{"formula": "monoclinic CaCd2S3", "sg": "No. 12", "xc": "hybrid DFT (HSE06)", "unit cell volume [Å³]": 509.2, "number of atoms in the cell": 24}
{"formula": "orthorhombic Pd2AgSn", "sg": "No. 47", "xc": "DFT-PBEsol", "conventional cell volume (16 atoms) [Å³]": 262.0, "volume per atom [Å³]": 16.38}
{"formula": "tetragonal Zn2SeTe", "sg": "No. 122", "xc": "PET-OMat-S (machine-learned potential)", "cell volume V (16 atoms) [Å³]": 423.5}
{"formula": "orthorhombic gadolinium oxynitrate (GdO(NO3))", "sg": "No. 39", "xc": "r2SCAN+rVV10", "volume of the unit cell (24 atoms) [Å³]": 294.5, "volume per atom [Å³]": 12.27}
{"formula": "Ga2BN2Sb", "sg": "Cm", "xc": "hybrid DFT (HSE06)", "cell volume V (12 atoms) [Å³]": 185.5}
{"formula": "tetragonal Sc2Mn3Al4", "sg": "No. 139", "xc": "DFT (r2SCAN)", "unit cell volume (18 atoms) [Å³]": 294.5}
{"formula": "tetragonal Ti5IrGa2", "sg": "No. 139", "xc": "MACE-MPA-0 (machine-learned potential)", "unit cell volume [Å³]": 253.7, "number of atoms in the cell": 16, "volume per atom [Å³]": 15.86}
{"formula": "cubic LiPd2Sn", "sg": "No. 225", "xc": "RPBE", "unit-cell volume (16 atoms) [Å³]": 263.5}
{"formula": "orthorhombic BaCr2O4", "sg": "No. 59", "xc": "DFT (r2SCAN)", "unit cell volume [Å³]": 375.2, "number of formula units Z": 4}
{"formula": "trigonal NbW2ReS8", "sg": "No. 156", "xc": "PBE+D3(BJ)", "unit cell volume (12 atoms) [Å³]": 210.8, "volume per atom [Å³]": 17.57}
{"formula": "WO2", "sg": "Fm-3m", "xc": "r2SCAN+U", "cell volume [Å³]": 121.7, "number of formula units Z": 4}
{"formula": "triclinic BaAgW2O8", "sg": "No. 2", "xc": "DFT (r2SCAN)", "unit cell volume (12 atoms) [Å³]": 183.2}
{"formula": "tetragonal Sc4LiZnGa2", "sg": "No. 123", "xc": "SevenNet-0 (machine-learned potential)", "unit cell volume (Z = 1) [Å³]": 152.7, "volume per atom [Å³]": 19.09}
{"formula": "trigonal Y5Zr16N24", "sg": "No. 164", "xc": "DFT (r2SCAN)", "conventional cell volume (Z = 1) [Å³]": 612.0}
{"formula": "Sr3As2", "sg": "P-3m1", "xc": "DFT-PBEsol", "cell volume (Z = 1) [Å³]": 157.8}
{"formula": "trigonal In2BAs3", "sg": "No. 156", "xc": "PET-OMAD-S (machine-learned potential)", "unit cell volume (6 atoms) [Å³]": 139.3}
{"formula": "cubic Mg2Pt6B", "sg": "No. 225", "xc": "DFT (r2SCAN)", "cell volume V (36 atoms) [Å³]": 527.4, "volume per atom [Å³]": 14.65}
{"formula": "orthorhombic BaMgTe2", "sg": "No. 63", "xc": "SOGGA", "volume of the unit cell [Å³]": 561.4, "number of formula units Z": 4}
{"formula": "Ti3PdNi2", "sg": "P4/mmm", "xc": "r2SCAN+rVV10", "cell volume (6 atoms) [Å³]": 83.30}
{"formula": "Li2Cr(PO4)2", "sg": "Cc", "xc": "r2SCAN+U", "cell volume V [Å³]": 623.5, "number of atoms in the cell": 52}
{"formula": "BiSb2Se5", "sg": "Pnnm", "xc": "r2SCAN+rVV10", "cell volume (Z = 4) [Å³]": 887.0}
{"formula": "trigonal PbZrBr6", "sg": "No. 149", "xc": "DFT (LDA)", "cell volume (8 atoms) [Å³]": 255.2}
{"formula": "HgGeSe", "sg": "Pmn21", "xc": "r2SCAN+rVV10", "volume of the conventional unit cell (Z = 2) [Å³]": 157.7}
{"formula": "trigonal NbSi5C6", "sg": "No. 156", "xc": "DFT-PBE", "unit cell volume [Å³]": 133.6, "number of formula units Z": 1, "volume per atom [Å³]": 11.13}
{"formula": "rhombohedral strontium zinc oxide (SrZnO2)", "sg": "No. 166", "xc": "DFT-PBEsol", "unit cell volume (hexagonal axes) [Å³]": 221.3, "number of atoms in the cell": 12}
{"formula": "monoclinic MoTi2NbN4", "sg": "No. 10", "xc": "rev-vdW-DF2", "unit-cell volume [Å³]": 79.99, "number of formula units Z": 1}
{"formula": "Ga2Al2NP3", "sg": "Cm", "xc": "PET-OMAD-S+D3(BJ) (machine-learned potential)", "unit cell volume (16 atoms) [Å³]": 270.7}
{"formula": "monoclinic PbSnS2", "sg": "No. 12", "xc": "DFT-PBEsol", "remark": "doubtful: it relaxed to a cell whose proportions differ from the given one's by over 8%", "cell volume V [Å³]": 196.9, "number of formula units Z": 2, "volume per atom [Å³]": 24.61}
{"formula": "hexagonal cesium chloride (CsCl)", "sg": "No. 194", "xc": "DFT-PBE", "unit cell volume [Å³]": 216.5, "number of formula units Z": 2}
{"formula": "BaScAu2Ga2", "sg": "P-3m1", "xc": "DFT (r2SCAN)", "cell volume [Å³]": 138.6, "number of atoms in the cell": 6, "volume per atom [Å³]": 23.11}
{"formula": "trigonal Ni2CuAl2", "sg": "No. 156", "xc": "PET-OMat-S (machine-learned potential)", "cell volume V [Å³]": 66.82, "number of formula units Z": 1, "volume per atom [Å³]": 13.36}
{"formula": "orthorhombic AgGaSn", "sg": "No. 69", "xc": "hybrid DFT (HSE06)", "unit-cell volume [Å³]": 512.2, "number of atoms in the cell": 24}